[r²SCAN] TiPt8 in I4/mmm, dilute Ge solute (remark: it replaces Ti): solution energy referenced to the solute chemical potential at saturation = 0.44 eV, solute relaxation volume = 0.4 Å³ per solute atom
[r²SCAN] Pd2Si (dipalladium silicide) in P-62m, hexagonal, germanium dissolved at low concentration (remark: it replaces Si): solution energy referenced to the solute chemical potential at saturation = 0.03 eV, solute relaxation volume = 2.9 Å³ per solute atom